{"formula": "1T-titanium(IV) sulfide", "xc": "r²SCAN+rVV10", "unit cell volume (3 atoms) [Å³]": 57.82}
{"formula": "Sr2InTaO6", "sg": "Fm-3m", "xc": "rev-vdW-DF2", "unit cell volume (40 atoms) [Å³]": 554.8}
{"formula": "Y3Ni2B2N3", "sg": "I4/mmm", "xc": "r²SCAN", "conventional cell volume [Å³]": 240.4, "number of formula units Z": 2}
{"formula": "HgCdSeTe", "sg": "R3m", "xc": "PET-MAD-S 1.6 (machine-learned potential)", "cell volume (hexagonal axes) [Å³]": 387.4, "number of formula units Z": 3, "volume per atom [Å³]": 32.28}
{"formula": "Mg4Pd15Te", "sg": "P4/mmm", "xc": "r²SCAN", "unit cell volume (Z = 1) [Å³]": 309.4}
{"formula": "AsP3", "sg": "R3", "xc": "SevenNet-0 (machine-learned potential)", "remark": "doubtful: it relaxed to a cell whose proportions differ from the given one's by over 8%", "volume of the conventional unit cell (hexagonal axes, Z = 3) [Å³]": 256.9, "volume per atom [Å³]": 21.41}
{"formula": "ZrTiZnN", "sg": "P63mc", "xc": "r²SCAN", "conventional cell volume [Å³]": 117.4, "number of atoms in the cell": 8}
{"formula": "LaAgRuO4", "sg": "Pmc21", "xc": "r²SCAN+U", "volume of the conventional unit cell (Z = 2) [Å³]": 205.7, "volume per atom [Å³]": 14.69}
{"formula": "t-hafnium dioxide", "xc": "vdW-DF-cx", "conventional cell volume [Å³]": 66.14, "number of atoms in the cell": 6}
{"formula": "Ba3S2Se", "sg": "P-3m1", "xc": "revTPSS", "unit cell volume (Z = 1) [Å³]": 204.7, "volume per atom [Å³]": 34.12}
{"formula": "ZrAg5O3", "sg": "P31m", "xc": "PET-OMat-S (machine-learned potential)", "unit-cell volume [Å³]": 142.0, "number of formula units Z": 1}
{"formula": "SbSeBr", "sg": "Pnma", "xc": "r²SCAN+rVV10", "unit cell volume (Z = 4) [Å³]": 346.9}
{"formula": "Ni3Ag6InSb", "sg": "Cm", "xc": "HSE06", "volume of the conventional unit cell [Å³]": 359.8, "number of formula units Z": 2}
{"formula": "La3Ga5NbO14", "sg": "C2", "xc": "r²SCAN", "cell volume V [Å³]": 611.3, "number of formula units Z": 2}
{"formula": "Ti2Zr2Se7Te", "sg": "Pm", "xc": "r²SCAN+D3(BJ)", "unit-cell volume [Å³]": 293.7, "number of atoms in the cell": 12}
{"formula": "BaHg2Tl2", "sg": "P4/nmm", "xc": "PBEsol", "unit cell volume [Å³]": 298.3, "number of formula units Z": 2}